Calculated properties

| Formula | Symmetry | Functional | Remark | Result |
|---|---|---|---|---|
| Y5Rh2Pd13 | P4/mmm, tetragonal | r2SCAN | - | unit cell volume (80 atoms) 1365 Å³ |
| BaCrNiAs2 | I-4m2, tetragonal | SevenNet-0 (machine-learned potential) | doubtful: it relaxed to a cell whose proportions differ from the given one's by over 8% | unit cell volume (Z = 2) 211.3 Å³ |
| In3Zr9N10 | R-3m, rhombohedral | r2SCAN | - | unit cell volume (hexagonal axes, 66 atoms) 928.6 Å³ |
| Li2MnH4 | Cmmm, orthorhombic | r2SCAN | - | unit cell volume (Z = 2) 136.1 Å³ |
| lutetium niobate | Cmcm, orthorhombic | MACE-MPA-0 (machine-learned potential) | - | unit cell volume (Z = 4) 381.7 Å³ |
| MgTa2N3 | P63/mcm, hexagonal | r2SCAN | - | unit cell volume 245.3 Å³; number of formula units Z 4; volume per atom 10.22 Å³ |
| PdN2F14 | I4/m, tetragonal | PET-OMAD-S+D3(BJ) (machine-learned potential) | - | unit cell volume 448.7 Å³; number of atoms in the cell 34 |
| Rb4TiRuO6 | Amm2, orthorhombic | r2SCAN+U | - | unit cell volume (24 atoms) 427.2 Å³; volume per atom 17.80 Å³ |
| Mg2SnSi2O8 | C2/m, monoclinic | SevenNet-0 (machine-learned potential) | - | unit cell volume 271.9 Å³; number of formula units Z 2 |
| La6TcO12 | R-3, rhombohedral | r2SCAN | - | unit cell volume (hexagonal axes) 910.3 Å³; number of formula units Z 3 |
| Co2PtPdSi2 | P-4m2, tetragonal | PBEsol | - | unit cell volume 80.72 Å³; number of formula units Z 1; volume per atom 13.45 Å³ |
| AuCu | Pm-3m, cubic | EAM (force field) | - | unit cell volume 28.47 Å³; number of atoms in the cell 2 |
| RbCuMnTe2 | I-4m2 | PBEsol | - | unit cell volume (Z = 2) 275.8 Å³; volume per atom 27.58 Å³ |
| Ti3Nb2Ru3 | Cmmm, orthorhombic | PET-MAD-S 1.6 (machine-learned potential) | - | unit cell volume 249.2 Å³; number of atoms in the cell 16 |
| face-centered cubic platinum | - | PBEsol | - | unit cell volume (4 atoms) 60.05 Å³ |
| Fe2RhAu | I4/mmm, tetragonal | r2SCAN | - | unit cell volume 112.1 Å³; number of formula units Z 2 |